Computed values

MgRuGa (space group Pmmm) | r2SCAN+rVV10 | unit cell volume (Z = 1) 53.75 Å³ | volume per atom 17.92 Å³
TlMnSbTe3 (space group P2_1/m) | r2SCAN+rVV10 | unit cell volume 396.7 Å³ | number of atoms in the cell 12
tristrontium tungstate (space group P2_1/c) | hybrid DFT (HSE06) | cell volume (20 atoms) 294.2 Å³
Pd4GeSi (space group P-6m2) | SevenNet-0 (machine-learned potential) | unit cell volume 89.06 Å³ | number of formula units Z 1 | volume per atom 14.84 Å³
CrSn3P4 (space group P4/mmm) | r2SCAN+rVV10 | conventional cell volume 158.3 Å³ | number of formula units Z 1
Zr2Ni2Cu (space group Immm) | DFT (r2SCAN) | conventional cell volume (10 atoms) 154.4 Å³
orthorhombic CuFe2S3 | r2SCAN+rVV10 | conventional cell volume 434.4 Å³ | number of atoms in the cell 24 | volume per atom 18.10 Å³
SmLu2Pd2 (space group Cmmm) | DFT (r2SCAN) | unit cell volume (20 atoms) 465.0 Å³ | volume per atom 23.25 Å³
Ta2Nb3Te4 (space group Cm) | MACE-MPA-0 (machine-learned potential) | unit cell volume 387.4 Å³ | number of formula units Z 2
SrNi2Sb2 (space group P-3m1) | DFT (r2SCAN) | unit cell volume 117.3 Å³ | number of atoms in the cell 5 | volume per atom 23.46 Å³
La3Y2Ge3 (space group P63/mcm) | DFT (r2SCAN) | volume of the unit cell (Z = 2) 453.8 Å³ | volume per atom 28.36 Å³
ruthenium diselenide (space group P-3m1) | PBE+D3(BJ) | conventional cell volume (3 atoms) 56.46 Å³ | volume per atom 18.82 Å³
NiTeSe (space group Pmn2_1) | r2SCAN+SOC | unit-cell volume (Z = 2) 121.7 Å³
Ta2AlC MAX phase | revPBE | unit cell volume 117.0 Å³ | number of atoms in the cell 8
Dy2Ni2Zn (space group Cmmm) | DFT (r2SCAN) | volume of the unit cell (Z = 2) 186.9 Å³
hexagonal Pd2Ge (space group P-62m) | DFT (PBEsol) | cell volume V (Z = 3) 132.5 Å³
Mn2CoZnC (space group P4/mmm) | DFT (LDA) (remark: doubtful) | unit cell volume (Z = 1) 51.00 Å³ | volume per atom 10.20 Å³
Sr2GaIrO6 (space group C2/m) | DFT (r2SCAN) | unit cell volume (20 atoms) 238.4 Å³ | volume per atom 11.92 Å³
chalcopyrite cadmium germanium arsenide | DFT (PBE) | unit cell volume (Z = 4) 419.5 Å³ | volume per atom 26.22 Å³
MgIn2SnAs4 (space group I-42m) | DFT (r2SCAN) | unit cell volume (Z = 2) 449.0 Å³ | volume per atom 28.06 Å³
Na2BrF (space group P4/mmm) | DFT (PBE) | volume of the conventional unit cell (4 atoms) 86.54 Å³
LuGaAl6O12 (space group R3) | DFT (PBE) | unit cell volume (hexagonal axes, Z = 3) 568.5 Å³ | volume per atom 9.475 Å³
Ho3Pt3In3H (space group P-6) | DFT (r2SCAN) | cell volume (Z = 1) 194.0 Å³
Bi2Te2O7 (space group C2/m) | DFT (PBEsol) | volume of the conventional unit cell 357.4 Å³ | number of formula units Z 2 | volume per atom 16.25 Å³
LaAmCl6 (space group P-6) | r2SCAN+rVV10 | unit-cell volume (8 atoms) 204.2 Å³ | volume per atom 25.52 Å³
Co2TiSi2 (space group I4/mmm) | BEEF-vdW | unit-cell volume 128.4 Å³ | number of atoms in the cell 10
BaCaAuAg (space group Amm2) | PET-OMAD-S (machine-learned potential) | unit cell volume 232.1 Å³ | number of formula units Z 2 | volume per atom 29.01 Å³
URh2Pb2 (space group I4/mmm) | rVV10 | unit cell volume 237.3 Å³ | number of atoms in the cell 10
Mn3FeAl4 (space group P4/mmm) | hybrid DFT (HSE06) (remark: doubtful: it relaxed to a cell whose proportions differ from the given one's by over 8%) | unit cell volume (Z = 1) 118.9 Å³ | volume per atom 14.86 Å³
MgZnO2 (space group C2/m) | DFT (r2SCAN) | unit cell volume 304.3 Å³ | number of formula units Z 8
NaInPo2 (space group R-3m) | DFT (r2SCAN) | conventional cell volume (hexagonal axes) 397.2 Å³ | number of formula units Z 3
AlW4 (space group I4/m) | vdW-DF-cx | unit-cell volume 154.7 Å³ | number of formula units Z 2